Computed values

- ZrRhBi [F-43m]: DFT-HSE06 calculated direct gap E_g^dir 1.81 eV
- LuRu [Pm-3m]: DFT-PBE formation enthalpy -0.4 eV per atom
- Bi2FeTe4 [R-3m]: r2SCAN+rVV10 density 7.47 g/cm³, energy above the convex hull of competing phases 80 meV atom⁻¹, cohesive energy 3.00 eV per atom
- Lu [P63/mmc]: PET-MAD-S 1.6 (machine-learned potential) bulk modulus B 42 GPa [expt.: bulk modulus 47.6 GPa (hcp)]
- BiSbS3 [R3m]: DFT-HSE06 calculated direct gap E_g^dir 1.25 eV
- rock-salt YSe: SCAN formation enthalpy -2.0 eV per atom
- CoAcO3 [Pm-3m]: DFT-r2SCAN density 9.36 g/cm³, cohesive energy 5.87 eV per atom
- Sc2AlN3 [I4/mmm]: DFT (LDA) cell volume per atom 10 A^3/atom